DFT results

At the r²SCAN+rVV10 level, Hf$_3$O$_2$Se$_2$S$_2$ in P$\bar{3}$m1, No. 164 shows a volume of 19.4 Å³ per atom.

According to r²SCAN+rVV10, Li$_5$Al$_6$H$_2$F$_2$ in P$\bar{3}$m1, No. 164 has a volume of 11.8 Å³ per atom.

At the PET-OMAD-S (machine-learned potential) level, WVSi$_4$ in P4/mmm, No. 123 shows a volume of 13.0 Å³ per atom.

At the r2SCAN meta-GGA level, TiTaC$_2$ in R$\bar{3}$m, No. 166 shows a volume of 10.6 Å³ per atom.